DFT results

[r2SCAN+rVV10] Ag (111)/K₃Bi (0001) stack: shortest interatomic distance across the interface = 2.99 Å, interface dipole = 2.61 eV
[r2SCAN+rVV10] InBa₂SbTe₅ [Pnma, no. 62]: formation enthalpy = -1.1 eV atom⁻¹
[HSE06] Bi3In3ZrTe8 [R-3m]: calculated band-gap energy = 0.3 eV
[r²SCAN] AuRhNiSc [Pmmm, no. 47]: magnitude of the Ni quadrupole coupling constant = 7.08 MHz, frequency of the uppermost Ni NQR line = 3.63 MHz, EFG V_zz (Rh) = -7.41 ×10²¹ V/m², EFG asymmetry (Rh) = 0.29
[r2SCAN with HSE06 band edges] beta-Zn₂P₂O₇, C on the O site, 2c (0, 0, 0.5): no-phonon line energy for hole trapping by the defect in charge state -2 = 3.38 eV, structural relaxation energy after a defect of charge -2 captures a hole = 1.36 eV, ⟨ħω⟩ (h⁺ capture, initial q = -2) = 64 meV, classical barrier for nonradiative hole capture in charge state -2 = 0.74 eV, peak emission energy E_em for hole capture at charge -2 (if radiative) = 2.01 eV, emission FWHM at 300 K for hole capture in charge state -2 = 0.76 eV
[r²SCAN] Ga₂InAuLa [Imm2, no. 44]: formation enthalpy = -0.7 eV atom⁻¹
[r²SCAN] BaZnSbH [P3m1]: ab-plane hole mass = 0.29 mₑ, hole effective mass along the c axis = 1.7 mₑ
[AMSET without the carriers' screening of phonons (r2SCAN's bands fitted to HSE06's, with spin-orbit coupling)] Sn₂ZnCdCu₄S₈ [P4̄2m, no. 111]: fraction of hole scattering due to polar phonons in the pure crystal at 600 K = 92 %, best-to-worst-axis S²σ ratio at 600 K from AMSET, at the hole concentration that maximises the best-axis S²σ = 1.7, AMSET best-axis power factor S²σ at optimal hole doping at 600 K = 31.6 μW/(cm K²), AMSET electrical conductivity at 600 K for a hole concentration of 10¹⁹ cm⁻³ = 28 S/cm, AMSET carrier mobility at a p-type doping level of 10¹⁹ cm⁻³ and T = 600 K = 17 cm² V⁻¹ s⁻¹
[r2SCAN+rVV10] MoTa₄S₁₀ [Cm, no. 8]: spin contribution to the total magnetic moment with SOC = 0.87 μB per formula unit
[r²SCAN] InLaO₃ [P2₁/m, no. 11]: m_h* along b = 1.0 mₑ, m_h* along [101] = 5.3 mₑ, hole mass 5° off [101̄] = 14 mₑ
[HSE06 with spin–orbit coupling] RhBa₂TeO₆ [R3̄m, no. 166]: intrinsic carrier concentration at 900 K = 2.5e+16 cm⁻³
[HSE06 with spin–orbit coupling] Be₂GeSiN₄ [I4̄, no. 82], holes in the valence band: absolute Seebeck coefficient S(T = 600 K) at doping level N = 1e+18 cm⁻³ = 735 μV K⁻¹, absolute Seebeck coefficient S(T = 600 K) at doping level N = 1e+19 cm⁻³ = 537 μV K⁻¹, absolute Seebeck coefficient S(T = 600 K) at doping level N = 1e+20 cm⁻³ = 342 μV K⁻¹, absolute Seebeck coefficient S(T = 600 K) at doping level N = 1e+21 cm⁻³ = 166 μV K⁻¹
[r²SCAN] SnAg₂F₇ [C2/c, no. 15]: elastic modulus c46 = 4.0 GPa
[r2SCAN+rVV10] PtF5 [P21/c]: magnitude of the spin contribution to the platinum magnetic moment in the presence of SOC = 0.23 μ_B, spin contribution to the total magnetic moment with SOC = 0.68 μB per formula unit
[r²SCAN] LiNa₂As₂ [C2/m, no. 12]: C_abs/V of a small sphere in water (400–700 nm) = 8.7 μm²/μm³, C_abs/V of a small sphere in water (700–1350 nm) = 18 μm²/μm³
[r²SCAN] Cu₂Fe₂La₃Si₄ [Immm, no. 71]: asymptotic Curie temperature = -612 K
[r²SCAN] AlZn₃ [C2/m, no. 12] (remark: metallic, and in good metals electrons carry most of the heat): ratio of bulk modulus to shear modulus = 4.18, longitudinal sound velocity = 4.25 km/s, transverse speed of sound = 1.81 km/s, average acoustic velocity = 2.05 km/s, Debye temperature θ_D = 248 K, minimum lattice thermal conductivity = 0.72 W m⁻¹ K⁻¹
[r²SCAN] W₆SrS₈ [R3̄, no. 148]: 4d-projected local density of states at the Fermi level per eV per strontium atom = 0.17, 5d-projected local density of states at the Fermi level per eV per tungsten atom = 1.01, 3p-projected local density of states at the Fermi level per eV per sulfur atom = 0.29
[r²SCAN] Co₂LaSi [P6₃/mmc, no. 194]: 5d-projected local density of states at the Fermi level per eV per lanthanum atom = 0.92, 4f-projected local density of states at the Fermi level per eV per lanthanum atom = 0.090, 3d-projected local density of states at the Fermi level per eV per cobalt atom = 0.86, 3p-projected local density of states at the Fermi level per eV per silicon atom = 0.20
[r2SCAN+rVV10] Pd₃La₄Te₈ [P4̄m2, no. 115]: N(E_F) with SOC = 0.14 per eV per atom
[r2SCAN+rVV10 with HSE06 band edges] AuZn (110)/InGaP₂ (112) [zincblende (110)] (remark: this method failed a lab check: a barrier's change between two metals on one substrate): Schottky barrier Φ_n = 0.92 eV, Schottky barrier Φ_p = 0.86 eV
[HSE06] TiSc₂O₅ [Cmc2₁, no. 36]: κ_L along a at 300 K (HSE06, BTE) = 9.94 W m⁻¹ K⁻¹, phononic thermal conductivity κ_ph parallel to the crystallographic b axis at 300 K from the BTE at the HSE06 level = 8.00 W m⁻¹ K⁻¹, BTE-predicted c-direction phonon thermal conductivity κ_ph at 300 K in HSE06 = 9.61 W m⁻¹ K⁻¹, Λ at κ_cum/κ_L = 0.5 (HSE06 phonon BTE, 300 K) = 50.0 nm, κ_L,avg (300 K, isotopically pure, BTE, HSE06) = 9.19 W m⁻¹ K⁻¹, fractional four-phonon scattering rate Γ_4/Γ_tot of heat-carrying phonons at 300 K from the HSE06 Boltzmann transport equation (BTE) = 7.0 %
[HSE06 with spin–orbit coupling] Ga₂SiS [I4̄2d, no. 122], conduction-band electrons: absolute Seebeck coefficient S(T = 300 K) at doping level N = 1e+18 cm⁻³ = -539 μV K⁻¹, absolute Seebeck coefficient S(T = 300 K) at doping level N = 1e+19 cm⁻³ = -344 μV K⁻¹, absolute Seebeck coefficient S(T = 300 K) at doping level N = 1e+20 cm⁻³ = -165 μV K⁻¹, absolute Seebeck coefficient S(T = 300 K) at doping level N = 1e+21 cm⁻³ = -52 μV K⁻¹
[r2SCAN+U] Na2CeCo3F12 [R-3m]: EFG V_zz (Na) = 1.77 ×10²¹ V/m², EFG asymmetry (Na) = 0.00, magnitude of the Na quadrupole coupling constant = 4.45 MHz, frequency of the uppermost Na NQR line = 2.23 MHz, EFG V_zz (Co) = 6.67 ×10²¹ V/m², EFG asymmetry (Co) = 0.86